LaSc3As4Te4 [Pm, #6] by DFT (LDA) (remark: doubtful: it includes the strain energy of another functional's geometry) => ΔH_f -1.10 eV per atom
Sc3RuZn2 [P4/mmm], (101) surface, ending in ScZn over ScRu by DFT-r2SCAN => mean in-plane tensile surface stress 1.9 N/m
farringtonite-type Co3(PO4)2 [P2_1/c, #14] by r2SCAN+U => net magnetization 0.00 μB/atom
SrNi2Ga9 [P6/mmm] by DFT-r2SCAN => real dielectric function ε_1(633 nm) -16, imaginary part of the dielectric function at 633 nm 35
Bi3W2SbO12 [P1, #1] by DFT-r2SCAN => ΔH_f -1.83 eV per atom
Mg2CdZnSe4 [Cm], +0.8% biaxial strain in the (001) plane by DFT-r2SCAN (remark: without LO-TO splitting) => top zone-centre optical mode 295 1/cm
NiRh4Pt4 [I4/mmm] by DFT-r2SCAN => site-projected magnetic moment of Ni 1.13 Bohr magnetons, site-projected magnetic moment of Rh 0.69 Bohr magnetons, site-projected magnetic moment of Pt 0.33 Bohr magnetons
PdCrS2 [P6_3/mmc, #194] by DFT-r2SCAN => mean atoms-in-molecules (AIM) basin volume for Pd 20.1 Å^3, mean atoms-in-molecules (AIM) basin volume for Cr 9.1 Å^3, mean atoms-in-molecules (AIM) basin volume for S 18.1 Å^3
Zn2Ge2AsP3 [C2, #5] by HSE06 + SOC => intrinsic σ/τ at 900 K 0.00019 ×10¹⁸ per Ω m s
Zn2HfO4 [C2/m, #12], neutral missing oxygen atom, oxygen chemical potential at its upper limit by DFT-r2SCAN => E_f 4.65 eV
Ba2BiMgO6 [Fm-3m, #225] by DFT-r2SCAN => theoretical E_g^SOC 0.00 eV
BiAtCl4 [C2/c] by r2SCAN+rVV10 => electric field gradient V_zz at Bi -4.79 ×10²¹ V/m², electric field gradient asymmetry η at the bismuth nucleus 0.89, magnitude of the Bi quadrupole coupling constant 48.9 MHz, maximum bismuth nuclear quadrupole resonance (NQR) frequency 7.60 MHz, electric field gradient V_zz at At 436 ×10²¹ V/m², electric field gradient asymmetry η at the astatine nucleus 0.00
La2MgZnS5 [Cmc21], (010) surface, ending in S over S, from the bulk band edges by DFT-r2SCAN => surface electron affinity 4.64 eV
La3Te4 [I-43d, #220] by r2SCAN+rVV10 => number of electrons in occupied 5d states per La atom 2.0, number of electrons in occupied 4f states per La atom 0.2, normalized first moment of the occupied La 4f projected density of states about E_F -2.43 eV, number of electrons in occupied 5s states per Te atom 1.7, normalized first moment of the occupied Te 5s projected density of states about E_F -12.18 eV, number of electrons in occupied 5p states per Te atom 4.4
Gd2WO6 [P2_12_12_1, #19] by DFT-HSE06 => theoretical bandgap 4.95 eV
NaMgAs [P4/nmm, #129] by r2SCAN + SOC => n_i at 900 K 1.9e+15 cm⁻³
TiW2CN2 [P3m1] by AM05 => N(E) within ~0.2 eV of E_F 0.371 states/eV per atom
BaZnO2 [Cmcm] by DFT-r2SCAN => volumetric mass density 6.29 g cm⁻³, energy relative to competing phases 6 meV per atom, cohesion energy 4.55 eV per atom
Ba2MgPuO6 [Fm-3m, #225] by DFT-r2SCAN => E_hull 0.0 meV per atom, cohesion energy 5.65 eV per atom, volumetric mass density 7.31 g cm⁻³, formation energy with SOC -3.092 eV per atom; vs observed: formation enthalpy = -2995.8 kJ/mol (single crystal, 298.15 K)
BiCo2GaS6 [P2_1/m, #11] by DFT-r2SCAN => bulk modulus B_0 62 GPa
Zn3Te2Se [Cc, #9] by r2SCAN+rVV10 and r2SCAN (remark: signs depend on the cell's orientation) => piezoelectric strain constant d31 -0.2 pC/N, piezoelectric strain constant d32 -0.3 pC/N, piezoelectric strain constant d33 0.6 pC/N, piezoelectric strain constant d35 0.0 pC/N
ordered Mg0.5Zn0.5Au7 [P4/mmm, #123] by DFT-r2SCAN => unscreened free-carrier plasma energy ħω_p 7.45 eV, lowest bare plasma energy over all polarisations 7.24 eV, −ε′/ε″ (633 nm) 3.5, percentage of solar radiation absorbed by an opaque slab 21 %, fraction of daylight transmitted by a 10-nm-thick film 58 %, width of the hyperbolic frequency range 0.00 eV
SrInClBr2 [P2_1/m, #11], (010)-oriented surface, 7.1 Å thick by DFT-r2SCAN => surface energy σ 0.22 J/m^2
Rh2PdPt6 [C2/m] by DFT-r2SCAN => total DOS at the Fermi energy calculated with SOC 1.02 per eV per atom
Ti3V3Au2 [R32, #155] by DFT-r2SCAN => electronic DOS at the Fermi energy 0.48 per eV per atom
ZnAl2Se4 [I-4], Zn on Al's site, site 2b at 0 0 0.5 by r2SCAN with HSE06 band edges (remark: further charges may be stable) => zero-phonon line energy E_ZPL for capture of an electron by the defect with charge 0 2.46 eV, relaxation energy E_rel (electron capture, initial charge 0) 0.51 eV, average phonon energy ⟨ħω⟩ for electron trapping at a defect of charge 0 25 meV, lower bound on the electron–phonon coupling strength (Huang–Rhys S) for electron capture at defect charge 0 20.6, classical NMP barrier (e⁻ capture, initial charge state 0) 1.86 eV, emission maximum assuming radiative electron capture by a center of charge 0 1.95 eV
EuAg2Al3 [P6/mmm] by DFT-r2SCAN => electric field gradient V_zz at Al -0.67 ×10²¹ V/m², electric field gradient asymmetry η at the aluminum nucleus 0.75, magnitude of the Al quadrupole coupling constant 2.39 MHz, maximum aluminum nuclear quadrupole resonance (NQR) frequency 0.658 MHz
In3TaS4 [I-43m] by DFT-r2SCAN => ΔH_f -0.69 eV per atom
CuCrRuO6 [Cc, #9] by r2SCAN+U => mean atoms-in-molecules (AIM) basin volume for Cu 9.2 Å^3, mean atoms-in-molecules (AIM) basin volume for Cr 6.7 Å^3, mean atoms-in-molecules (AIM) basin volume for Ru 9.4 Å^3, mean atoms-in-molecules (AIM) basin volume for O 11.3 Å^3
ReOs2 [Cmcm] by DFT-r2SCAN => volume per atom 14.2 Å³ per atom
ReCu4In [F-43m, #216] by PET-OMat-S (machine-learned potential) => minimum optical phonon frequency ω_min at the Γ point (imaginary modes negative) 73.55 1/cm
YZrPt6 [P4/mmm] by DFT-r2SCAN => mean atoms-in-molecules (AIM) basin volume for Y 12.2 Å^3, mean atoms-in-molecules (AIM) basin volume for Zr 11.4 Å^3, mean atoms-in-molecules (AIM) basin volume for Pt 18.3 Å^3